When Cu<sub>2</sub>Rh<sub>3</sub>Sb in P-3m1 is calculated with r²SCAN (remark: metallic, and in good metals electrons carry most of the heat), the bulk over shear modulus is 3.29, the longitudinal sound speed is 5.06 km/s, the transverse sound speed is 2.35 km/s, the mean sound speed is 2.65 km/s, the Debye temperature is 328 K and the minimum lattice thermal conductivity is 0.94 W/(m K).
We ran r2SCAN+rVV10 on AlIn<sub>2</sub>BiS<sub>6</sub> in C2/c and found that its bulk over shear modulus is 2.93, its longitudinal sound speed is 3.48 km/s, its transverse sound speed is 1.68 km/s, its mean sound speed is 1.89 km/s, its Debye temperature is 193 K and its minimum lattice thermal conductivity is 0.45 W/(m K).
We ran r²SCAN on WSnCu<sub>6</sub>S<sub>8</sub> in F-43m and found that its bulk over shear modulus is 2.52, its longitudinal sound speed is 4.43 km/s, its transverse sound speed is 2.26 km/s, its mean sound speed is 2.53 km/s, its Debye temperature is 279 K and its minimum lattice thermal conductivity is 0.68 W/(m K).
When CoBaOS in Cmcm is calculated with r²SCAN, the bulk over shear modulus is 1.80, the longitudinal sound speed is 4.72 km/s, the transverse sound speed is 2.67 km/s, the mean sound speed is 2.96 km/s, the Debye temperature is 330 K and the minimum lattice thermal conductivity is 0.78 W/(m K).
When Ir<sub>3</sub>La<sub>3</sub>Si<sub>7</sub> in Amm2 is calculated with r²SCAN (remark: metallic, and in good metals electrons carry most of the heat), the bulk over shear modulus is 2.07, the longitudinal sound speed is 5.16 km/s, the transverse sound speed is 2.80 km/s, the mean sound speed is 3.12 km/s, the Debye temperature is 349 K and the minimum lattice thermal conductivity is 0.84 W/(m K).
We ran r²SCAN on AuAg<sub>2</sub>Mg<sub>3</sub>Sc<sub>2</sub> in P-4m2 (remark: metallic, and in good metals electrons carry most of the heat) and found that its bulk over shear modulus is 2.16, its longitudinal sound speed is 4.36 km/s, its transverse sound speed is 2.33 km/s, its mean sound speed is 2.61 km/s, its Debye temperature is 289 K and its minimum lattice thermal conductivity is 0.70 W/(m K).
We ran r²SCAN on Sn<sub>4</sub>Au<sub>2</sub>Co in C2/m (remark: metallic, and in good metals electrons carry most of the heat) and found that its bulk over shear modulus is 2.45, its longitudinal sound speed is 3.51 km/s, its transverse sound speed is 1.80 km/s, its mean sound speed is 2.02 km/s, its Debye temperature is 216 K and its minimum lattice thermal conductivity is 0.51 W/(m K).
We ran r²SCAN on La2SnO5 in Pnma and found that its bulk over shear modulus is 2.42, its longitudinal sound speed is 5.88 km/s, its transverse sound speed is 3.04 km/s, its mean sound speed is 3.40 km/s, its Debye temperature is 407 K and its minimum lattice thermal conductivity is 1.1 W/(m K).
We ran r²SCAN on shandite SnInCo<sub>3</sub>S<sub>2</sub> and found that its bulk over shear modulus is 1.58, its longitudinal sound speed is 5.35 km/s, its transverse sound speed is 3.14 km/s, its mean sound speed is 3.48 km/s, its Debye temperature is 416 K and its minimum lattice thermal conductivity is 1.0 W/(m K).
We ran r2SCAN+U on NiMnO(BO3) in Pc and found that its bulk over shear modulus is 2.21, its longitudinal sound speed is 7.48 km/s, its transverse sound speed is 3.97 km/s, its mean sound speed is 4.44 km/s, its Debye temperature is 623 K and its minimum lattice thermal conductivity is 1.9 W/(m K).
When Y<sub>6</sub>P<sub>5</sub>F in C2/m is calculated with r²SCAN (remark: metallic, and in good metals electrons carry most of the heat), the bulk over shear modulus is 1.52, the longitudinal sound speed is 5.93 km/s, the transverse sound speed is 3.51 km/s, the mean sound speed is 3.89 km/s, the Debye temperature is 413 K and the minimum lattice thermal conductivity is 0.92 W/(m K).
When VIn<sub>3</sub>O<sub>7</sub> in Cmcm is calculated with r²SCAN, the bulk over shear modulus is 2.45, the longitudinal sound speed is 6.38 km/s, the transverse sound speed is 3.28 km/s, the mean sound speed is 3.67 km/s, the Debye temperature is 478 K and the minimum lattice thermal conductivity is 1.4 W/(m K).
When Al<sub>4</sub>Pt<sub>2</sub>Ti in R-3m is calculated with r²SCAN (remark: metallic, and in good metals electrons carry most of the heat), the bulk over shear modulus is 2.48, the longitudinal sound speed is 5.40 km/s, the transverse sound speed is 2.76 km/s, the mean sound speed is 3.10 km/s, the Debye temperature is 367 K and the minimum lattice thermal conductivity is 0.97 W/(m K).
We ran r²SCAN on AlCuGeS<sub>4</sub> in I-4 and found that its bulk over shear modulus is 1.68, its longitudinal sound speed is 5.20 km/s, its transverse sound speed is 3.00 km/s, its mean sound speed is 3.33 km/s, its Debye temperature is 362 K and its minimum lattice thermal conductivity is 0.83 W/(m K).
We ran r²SCAN on Ir<sub>2</sub>Ni<sub>4</sub>Ca in I4/mmm (remark: metallic, and in good metals electrons carry most of the heat) and found that its bulk over shear modulus is 2.20, its longitudinal sound speed is 5.10 km/s, its transverse sound speed is 2.71 km/s, its mean sound speed is 3.03 km/s, its Debye temperature is 377 K and its minimum lattice thermal conductivity is 1.0 W/(m K).
We ran r2SCAN+U on RhNiCaO<sub>4</sub> in C2/c and found that its bulk over shear modulus is 2.67, its longitudinal sound speed is 5.84 km/s, its transverse sound speed is 2.92 km/s, its mean sound speed is 3.27 km/s, its Debye temperature is 432 K and its minimum lattice thermal conductivity is 1.3 W/(m K).